DFT results

Within vdW-DF-cx, W2C3 in P63/mmc is found to have a volume of the conventional unit cell (10 atoms) of 95.62 Å³. Within PET-MAD-S 1.6 (machine-learned potential), BaSiCl₆ in Fm3̄m, cubic is found to have a unit cell volume of 1154 Å³, a number of formula units Z of 4 and a volume per atom of 36.07 Å³. Within GGA-PBEsol, wurtzite zinc sulfide is found to have a unit cell volume of 76.88 Å³ and a number of atoms in the cell of 4. heazlewoodite (nickel subsulfide) was studied in DFT-LDA, where its unit cell volume (hexagonal axes) equals 187.0 Å³ and its number of atoms in the cell equals 15.